Calculations on hexagonal LuPdGa (P-62m) with r²SCAN yield a cell volume V (9 atoms) of 167.6 Å³.
With SevenNet-l3i5 (machine-learned potential), we obtain for tetragonal ordered CaCuSb0.75As0.25 (I4mm) a cell volume (24 atoms) of 541.9 Å³.
Calculations on cubic RbGd3F10 (Fm-3m) with PBE+U yield a cell volume V (Z = 8) of 1702 Å³.
With SevenNet-l3i5 (machine-learned potential), we obtain for rhombohedral CdIn4Sb4Se (R3m) a unit cell volume (hexagonal axes, Z = 3) of 1064 Å³.
Calculations on orthorhombic BaYCuS3 (Cmcm) with r²SCANh yield a unit-cell volume (Z = 4) of 555.1 Å³.
With r²SCAN, we obtain for Ta3C (P21/m) a unit cell volume (Z = 4) of 240.2 Å³.
With PBEsol, we obtain for tetragonal LuCuAs2 (P4/nmm) a unit-cell volume (Z = 2) of 138.5 Å³ and a volume per atom of 17.31 Å³.
With r²SCAN, we obtain for cubic Si53Se (F-43m) a unit cell volume of 4372 Å³ and a number of formula units Z of 4.
Calculations on hcp copper with PBEsol yield a cell volume of 22.51 Å³ and a number of atoms in the cell of 2.
Calculations on triclinic ordered Ga2Te1.5Se1.5 (P1) with PBEsol yield a conventional cell volume (10 atoms) of 277.4 Å³ and a volume per atom of 27.74 Å³.
With r²SCAN, we obtain for Sc2S3 (C2/c) a unit cell volume of 425.2 Å³, a number of atoms in the cell of 20 and a volume per atom of 21.26 Å³.
Calculations on triclinic Ca2RuO5 (P-1) with r²SCAN yield a cell volume V of 198.2 Å³ and a number of formula units Z of 2.
Calculations on Cd12Ge17B8O58 (P-4) with vdW-DF3-opt2 yield a volume of the conventional unit cell of 1066 Å³ and a number of atoms in the cell of 95.
With MACE-MPA-0 (machine-learned potential), we obtain for monoclinic CaSn2CdO4 (Pm) a conventional cell volume of 149.4 Å³, a number of atoms in the cell of 8 and a volume per atom of 18.68 Å³.
With r²SCAN, we obtain for PaC (Fm-3m) a unit-cell volume of 131.6 Å³, a number of formula units Z of 4 and a volume per atom of 16.45 Å³.
With MACE-MPA-0 (machine-learned potential), we obtain for tetragonal BaCaTi2O6 (I-42m) a cell volume of 247.8 Å³ and a number of formula units Z of 2.
Calculations on trigonal CrWCl6 (P-31m) with r²SCAN+U yield a volume of the unit cell of 214.0 Å³, a number of atoms in the cell of 8 and a volume per atom of 26.75 Å³.
Calculations on hexagonal CaHSBr (P6_3mc) with r²SCAN+rVV10 yield a unit cell volume (Z = 2) of 194.9 Å³.
Calculations on Ba6Os2N6O (R-3) with PBEsol yield a volume of the unit cell (hexagonal axes) of 936.4 Å³ and a number of atoms in the cell of 45.
With r²SCAN, we obtain for orthorhombic Nd4Ni2PbSb3 (Cmm2) a unit cell volume of 540.8 Å³ and a number of formula units Z of 2.
With r²SCAN, we obtain for GdNiBi (F-43m) a cell volume (Z = 4) of 273.6 Å³.
Calculations on tetragonal Pd8Ga (I4/mmm) with r²SCAN yield a volume of the conventional unit cell of 265.7 Å³ and a number of formula units Z of 2.
Calculations on tetragonal AuZn3 (I4/mmm) with BEEF-vdW yield a volume of the conventional unit cell of 128.2 Å³, a number of atoms in the cell of 8 and a volume per atom of 16.03 Å³.
Calculations on monoclinic InB2N3 (Cm) with PET-MAD-S 1.6 (machine-learned potential) yield a volume of the conventional unit cell (Z = 4) of 257.3 Å³.